First-principles data

Tm6Cu16Al7 (Fm-3m, No. 225) by r2SCAN (remark: 4f moments left out) -> net magnetic moment per formula unit 0.00 μB
YMn2Sn2 (I4/mmm, No. 139) by r2SCAN (remark: not the ground state) -> total magnetic moment per formula unit 7.84 μB
Li3FeO3 (Pnma, No. 62) by r2SCAN -> net moment 0.00 μB per formula unit
BaCO2F2 (C2/m) by r2SCAN -> net magnetic moment per formula unit 0.00 μB
Ti3RhC2 (P6_3/mmc, No. 194) by r2SCAN -> magnetic moment per formula unit 0.00 μB
LuVO3 (Pm-3m, No. 221) by PBEsol (remark: doubtful; another spin order may be lower) -> net magnetic moment 0.53 μB/formula unit
NiP2GeSe6 (C2, No. 5) by r2SCAN+rVV10 (remark: another spin order may be lower) -> magnetic moment 2.0 μB per formula unit
DyPd2In (Fm-3m) by PBEsol+U (remark: doubtful: the run may have ended in a false, metastable or unconverged electronic or spin state; other calculations of this phase find no net moment) -> net moment 4.50 μB/formula unit
KZrF5 (I-4m2, No. 119) by r2SCAN -> total magnetic moment 0.00 μB per formula unit
K2CdZnP2 (Ibam) by r2SCAN+rVV10 -> net moment per formula unit 0.00 μB
full-Heusler ZrCo2Sn by LDA (remark: doubtful: the smearing may have much effect on the result) -> total magnetic moment 1.59 μB per formula unit
NbMnCo (Cmcm, No. 63) by r2SCAN -> total magnetic moment 3.46 μB per formula unit
D8₈ Mn5Si3 by MS2 -> total spin moment 0.93 μB per formula unit
BaO (barium oxide) (P4/nmm, No. 129) by r2SCAN -> total spin moment 0.00 μB per formula unit
Hf2CoPb (P4/nmm, No. 129) by r2SCAN (remark: the magnetic order is undecided) -> magnetic moment 0.00 μB/formula unit
Cs2CoTeO6 (C2/m, No. 12) by r2SCAN+U -> magnetic moment 1.0 μB/formula unit
Ba2MnI6 (P2_1/c, No. 14) by r2SCAN+U+rVV10 -> total spin moment 0.00 μB per formula unit
Ti3Nb7B20 (Pmmm, No. 47) by r2SCAN -> net moment 0.00 μB/formula unit
CsLi3Cd2Te4 (I-4m2) by r2SCAN -> net magnetic moment 0.00 μB per formula unit
Rb(AsF3)(BF4) (R3) by r2SCAN -> magnetic moment 0.00 μB/formula unit
Co2Ru2GeSi (P4mm, No. 99) by TM (remark: another spin order may be lower) -> total spin moment 3.14 μB/formula unit
V2O5 (vanadium(V) oxide) (C2, No. 5) by r2SCAN+rVV10 -> net magnetic moment 0.00 μB per formula unit
HoSbTe3 (R3m, No. 160) by r2SCAN+rVV10 (remark: 4f moments left out) -> magnetic moment 0.00 μB/formula unit
LiCaSn (P-6m2) by PBE -> magnetic moment 0.00 μB/formula unit
Mn15Ni47BeB (Imm2, No. 44) by PBEsol -> net moment per formula unit 65.97 μB
W2MoVO8 (Cmmm, No. 65) by PBEsol (remark: doubtful) -> total magnetic moment 0.34 μB/formula unit
Fe2PdNi6 (C2/m, No. 12) by r2SCAN (remark: another spin order may be lower) -> magnetic moment 10.36 μB per formula unit
AlSiTe (R-3m, No. 166) by r2SCAN -> magnetic moment per formula unit 0.00 μB
NO2 (P21/m) by r2SCAN+D4 -> total spin moment per formula unit 0.00 μB
CoFe3Ni4 (P4/mmm, No. 123) by PBEsol -> magnetic moment per formula unit 11.76 μB
NiF3 (Pm-3m) by r2SCAN+rVV10 (remark: another spin order may be lower) -> total spin moment 1.00 μB per formula unit
EuPt (P63/mmc) by HSE06 (remark: another spin order may be lower) -> magnetic moment 7.10 μB/formula unit